Simulation summary

## Ba2Ir2Si2B (C2/m)
DFT (r2SCAN) results
reflectance at a wavelength of 450 nm: 37 %
reflectance at a wavelength of 550 nm: 35 %
reflectance at a wavelength of 633 nm: 39 %
reflectance at a wavelength of 650 nm: 39 %

## orthorhombic Bi2 O5 Sr2 (Pnma, #62)
DFT (r2SCAN) results
low-frequency dielectric constant: 9.4